Simulation summary

DFT-r2SCAN gives the (221) surface of V6GeP (Pm-3) a specific surface energy of 2.56 J m⁻².